compound	space group	theory	result
Li₃Cu₂SbO₆	C2/m	r²SCAN	unit cell volume 232.3 Å³; number of atoms in the cell 24
Ti3TaNb2Mo3Al3	Cmm2	r²SCAN	unit cell volume (Z = 2) 393.4 Å³
Mg₂Zn₄Se₅S	P1	HSE06	unit cell volume 283.5 Å³; number of formula units Z 1
wilkmanite (Ni3Se4)	C2/m	r²SCAN	unit cell volume 237.7 Å³; number of formula units Z 2
Rb3Bi3NpS8	R-3m	r2SCAN+rVV10	unit cell volume (hexagonal axes) 1346 Å³; number of formula units Z 3
TiNbO4	Cmmm	PBEsol	unit cell volume 132.1 Å³; number of atoms in the cell 12
BaAs2F8	C2/m	r2SCAN+D3(BJ)	unit cell volume (Z = 2) 322.0 Å³
In2Ga3P5	C2	GFN1-xTB (tight binding)	unit cell volume 472.6 Å³; number of formula units Z 2